Computed values

- Rb₂PdC₂ in P-3m1: rSCAN cell volume 132.3 Å³, number of formula units Z 1, volume per atom 26.45 Å³
- LiTaF6 in C2/m: r²SCAN+D3(BJ) volume of the unit cell 217.8 Å³, number of formula units Z 2
- Si₂CN₄ in Aea2: PW91 unit cell volume (28 atoms) 379.1 Å³, volume per atom 13.54 Å³
- Cu₂Th₉P₂O₁₆ in R-3m: DFT-r2SCAN unit cell volume (hexagonal axes) 1325 Å³, number of atoms in the cell 87, volume per atom 15.23 Å³